Computed values

Calculations on tetragonal RuPt3 (P4/mmm) with DFT-HSE06 (remark: doubtful) yield an average DOS within approximately ±0.2 eV of the Fermi level of 0.851 states/eV per atom.
Calculations on Ca4AsSe2I (P2/m) with r2SCAN+rVV10 shifted to the HSE06 gap yield a computed offset of the absorption onset above the band gap of 0.42 eV, a direct absorption onset at α = 10 μm⁻¹ of 2.93 eV, a direct optical absorption coefficient α at λ = 589 nm of 1.0 per μm and an ideal PCE at 0.5 μm absorber thickness (direct transitions only) of 21.8 %.
With DFT-r2SCAN, we obtain for Sc2Pd4InSn (R-3m) an electric field gradient Vzz at Sc of 0.00 ×10²¹ V/m², an electric field gradient Vzz at In of -0.33 ×10²¹ V/m², an In-site field-gradient asymmetry parameter of 0.00, an In quadrupolar coupling constant CQ (absolute value) of 6.14 MHz, a max. NQR freq. (In) of 1.02 MHz and an electric field gradient Vzz at Sn of 0.18 ×10²¹ V/m².
Calculations on tetragonal CuCd2GaTe4 (I-42m) with DFT-r2SCAN yield an electron effective mass of 0.08 m_e.
With r2SCAN shifted to the HSE06 gap, we obtain for monoclinic NaBaMoN3 (C2/c) a computed offset of the absorption onset above the band gap of 0.00 eV, a direct absorption onset at α = 10 μm⁻¹ of 2.45 eV and an ideal PCE at 0.5 μm absorber thickness (direct transitions only) of 21.1 %.
With DFT-HSE06, we obtain for monoclinic Rb2UO2F4 (C2/m) a computed band gap of 5.01 eV.
Calculations on cubic ScHfCoCu (F-43m) with DFT-r2SCAN yield a density of states at the Fermi level with spin-orbit coupling of 0.52 per eV per atom and an E_coh (SOC) of 4.89 eV per atom.
With HSE06+BSE, we obtain for NaRa2ReO6 (Fm-3m) an EB of the lowest-lying direct exciton of 1.431 eV and a spectral position of the lowest-energy bright exciton of 2.468 eV.
With r2SCAN+U, we obtain for tetragonal CoSb2O4 (P42/m) (at 300 K) a phononic part of the thermal conductivity for heat flow along the crystallographic a axis of 2.4 W/m·K, a lattice thermal conductivity along the b axis of 2.4 W/m·K and a c-axis lattice thermal conductivity of 3.2 W/m·K.
Calculations on trigonal PbY6Ge2S14 (P3) with DFT-r2SCAN yield a G of 31 GPa and a modulus of elasticity in tension of 81 GPa.
Calculations on Nb3Ga2 on Si(111) with r2SCAN with HSE06 band edges (remark: this method failed its lab check) yield a Schottky barrier height for electrons of 0.39 eV and a Schottky barrier height for holes of 0.73 eV.
With HSE06 with spin–orbit coupling, we obtain for free holes in monoclinic ZrTe5 (Cm) a thermopower S with 1e+18 carriers/cm³ at 600 K of 171 μV/K, a thermopower S with 1e+19 carriers/cm³ at 600 K of 310 μV/K, a thermopower S with 1e+20 carriers/cm³ at 600 K of 146 μV/K and a thermopower S with 1e+21 carriers/cm³ at 600 K of 42 μV/K.